First-principles data

compound  symmetry  theory  result
Cs3CuO4  I-42m  r2SCAN  cell volume V (16 atoms) 381.0 Å³
HfTi2S6  C2/m  r2SCAN+D3(BJ)  cell volume V 362.6 Å³; number of formula units Z 2
Al3BN2Sb2  Cm  LDA  cell volume V (Z = 2) 248.3 Å³; volume per atom 15.52 Å³
CaRhZn2  Cmcm  PBEsol  cell volume V 287.8 Å³; number of formula units Z 4
Cs2AlF5  P4/mmm  PBE  cell volume V (Z = 1) 175.1 Å³
AlNO4  P21  MACE-MPA-0 (machine-learned potential)  cell volume V (12 atoms) 140.1 Å³; volume per atom 11.67 Å³
diamond cubic Si  Fd-3m  PBEsol  cell volume V 161.0 Å³; number of atoms in the cell 8
MgCo2S4  Fd-3m  r2SCAN  cell volume V 929.0 Å³; number of atoms in the cell 56
Ga5N4P  R3m  PBEsol  cell volume V (hexagonal axes, 30 atoms) 386.2 Å³
NbZnGa2  I4/mmm  r2SCAN  cell volume V 124.5 Å³; number of atoms in the cell 8
KRb2Sc3Te6  Cm  LDA  cell volume V (Z = 2) 754.3 Å³
P2Se5  P21/c  r2SCAN  cell volume V 815.9 Å³; number of formula units Z 4; volume per atom 29.14 Å³
HfC  P63mc  PBEsol  cell volume V (16 atoms) 247.8 Å³
Ga5As4Bi  Imm2  PET-OMat-S (machine-learned potential)  cell volume V (Z = 2) 511.3 Å³
Zr3PdAl3Ge2  P-62m  PBEsol  cell volume V (Z = 1) 154.2 Å³
Cs6MnO4  P63mc  r2SCAN+U  cell volume V (Z = 2) 577.9 Å³
Ag2AuCu5  Cmmm  r2SCAN  cell volume V (16 atoms) 220.3 Å³
SrSc2B2O7  R32  LDA  cell volume V (hexagonal axes) 570.0 Å³; number of formula units Z 3
zinc-blende SnGe  -  GFN1-xTB (tight binding)  cell volume V 226.2 Å³; number of formula units Z 4
MgTi5Mn4  P4/mmm  r2SCAN  cell volume V 147.7 Å³; number of formula units Z 1; volume per atom 14.77 Å³
BeZrN2  P3m1  r2SCAN  cell volume V 42.60 Å³; number of formula units Z 1
ZrCoRh2  I4/mmm  r2SCAN  cell volume V (Z = 2) 121.3 Å³
CoNiGe4  R-3m  MACE-MPA-0 (machine-learned potential)  cell volume V (hexagonal axes) 279.5 Å³; number of formula units Z 3
Ga4AlAs2Bi3  Imm2  r2SCAN  cell volume V (20 atoms) 560.5 Å³
Ga7AlN3As5  Cm  MACE-MPA-0 (machine-learned potential)  cell volume V 598.9 Å³; number of atoms in the cell 32
AlN  F-43m  RPBE  cell volume V (Z = 4) 87.42 Å³; volume per atom 10.93 Å³
Ru2NbSn  I4/mmm  r2SCAN  cell volume V 128.2 Å³; number of atoms in the cell 8; volume per atom 16.03 Å³
LaCmAu2  Pbcm  r2SCAN  cell volume V 422.6 Å³; number of atoms in the cell 16
MgCdSi  I-4m2  SevenNet-0 (machine-learned potential)  cell volume V 135.6 Å³; number of formula units Z 2
Pb4SSe3  P4/mmm  r2SCAN  cell volume V 230.4 Å³; number of atoms in the cell 8
V2FeZn3  P63/mmc  PBE  cell volume V (24 atoms) 325.7 Å³
Ac4AlTe3  Pm-3m  r2SCAN+rVV10  cell volume V 298.6 Å³; number of formula units Z 1